Calculated properties

Cu2CoSnS4 [C2] / PBE / net magnetic moment: 0.00 μB per formula unit
U2SbN2 [I4/mmm] / HSE06 / total magnetic moment: 3.07 μB/formula unit
K2NaAu4 [R-3m] / r2SCAN+rVV10 / magnetic moment: 0.00 μB per formula unit
Na2CoS2 [Ibam] / r2SCAN+rVV10 / total magnetic moment: 0.00 μB/formula unit